According to PET-OMat-S+D3(BJ) (machine-learned potential), Hf2ZrS2Se4 in C2/m has a unit cell volume of 423.0 Å³ and a number of atoms in the cell of 18.

At the r2SCAN+SOC level, MoZn2Al in P4/mmm shows a unit cell volume (Z = 1) of 56.85 Å³.

At the HSE06 hybrid DFT level, Mo2RhCo in Pmmm shows a unit-cell volume (4 atoms) of 53.63 Å³ and a volume per atom of 13.41 Å³.

At the r2SCAN+D3(BJ) level, InGaTe5 in Cmc21 shows a unit-cell volume (Z = 4) of 953.9 Å³ and a volume per atom of 34.07 Å³.

At the r2SCAN meta-GGA level, K2HfF6 in P-3m1 shows a unit-cell volume (9 atoms) of 140.4 Å³.

According to r2SCAN+rVV10, RaTiN2 in Cmce has a cell volume of 592.0 Å³ and a number of formula units Z of 8.

According to DFT (PBE), Co5AgCu2 in Pm has a cell volume V of 96.54 Å³ and a number of atoms in the cell of 8.

At the r2SCAN meta-GGA level, DyRh4Pb in P63mc shows a volume of the conventional unit cell of 208.1 Å³ and a number of formula units Z of 2.